Simulation summary

PBEsol gives AgCuSn₃ [P3m1, trigonal] a volume of the unit cell (5 atoms) of 111.2 Å³ and a volume per atom of 22.23 Å³.

PBE predicts that HfSi3O8 [C2/m] has a volume of the unit cell (24 atoms) of 218.8 Å³.

LDA gives MgSnZn₂O₄ [Cm, monoclinic] a volume of the unit cell (16 atoms) of 191.2 Å³.

r²SCAN+rVV10 gives Ba₃Pb₄Te₅Se₂ [R3̄m, rhombohedral] a volume of the unit cell (hexagonal axes, 42 atoms) of 1510 Å³.

r2SCAN predicts that Sr3V2H2O5 [Immm] has a volume of the unit cell (24 atoms) of 294.5 Å³.

r2SCAN predicts that LaMg2Ga2 [I4/mmm] has a volume of the unit cell (10 atoms) of 229.0 Å³ and a volume per atom of 22.90 Å³.

MS1 predicts that In₄SiCS₂ [I4̄2m, tetragonal] has a volume of the unit cell (Z = 2) of 385.6 Å³ and a volume per atom of 24.10 Å³.

r2SCAN gives NiPd6Pt [P4/mmm] a volume of the unit cell of 116.2 Å³, a number of formula units Z of 1 and a volume per atom of 14.53 Å³.

HSE06 predicts that Ca₂Ga₃ [Immm, orthorhombic] has a volume of the unit cell (Z = 2) of 235.5 Å³.

LDA gives ScGe [Fm-3m] a volume of the unit cell (8 atoms) of 156.6 Å³.

SevenNet-l3i5+D3(BJ) (machine-learned potential) gives InGaSe₂ [P6₃mc, hexagonal] a volume of the unit cell of 215.8 Å³ and a number of atoms in the cell of 8.

PET-MAD-S 1.6 (machine-learned potential) gives Cs₂In₂Bi₂S [I4/mmm, tetragonal] a volume of the unit cell (14 atoms) of 549.2 Å³.

r2SCAN gives Sr₂Ge₅S₁₂ [P1, triclinic] a volume of the unit cell of 493.8 Å³ and a number of atoms in the cell of 19.

r2SCAN predicts that CaGe2Bi2 [Pbcm] has a volume of the unit cell (20 atoms) of 560.6 Å³.

r2SCAN predicts that AgBr₂Cl [Cm, monoclinic] has a volume of the unit cell (8 atoms) of 222.5 Å³ and a volume per atom of 27.81 Å³.

PET-MAD-S 1.6 (machine-learned potential) gives scheelite-type YVO₄ a volume of the unit cell of 284.3 Å³ and a number of formula units Z of 4.

r²SCAN+D3(BJ)-ATM gives Cs₂SeF₂Br₄ [I4/mmm, tetragonal] a volume of the unit cell of 579.0 Å³ and a number of formula units Z of 2.

PBEsol gives TiInBr₆ [R3̄, rhombohedral] a volume of the unit cell (hexagonal axes, Z = 3) of 663.3 Å³.

PBE gives Be15V6Mn8 [Fm-3m] a volume of the unit cell (Z = 4) of 1155 Å³.

r2SCAN gives Ta3GaC [Cmcm] a volume of the unit cell (Z = 4) of 291.6 Å³ and a volume per atom of 14.58 Å³.

PET-OMat-S (machine-learned potential) gives HfC [P6₃mc, hexagonal] a volume of the unit cell of 190.3 Å³ and a number of formula units Z of 6.

LDA gives Ca2MgSe3 [P-3m1] a volume of the unit cell (6 atoms) of 137.2 Å³.

r2SCAN gives ZrTa₂Ge₃ [Pbam, orthorhombic] a volume of the unit cell of 852.5 Å³ and a number of formula units Z of 8.

PBEsol gives Ca₄Ag₃AuAs₄ [Imm2, orthorhombic] a volume of the unit cell of 520.1 Å³, a number of formula units Z of 2 and a volume per atom of 21.67 Å³.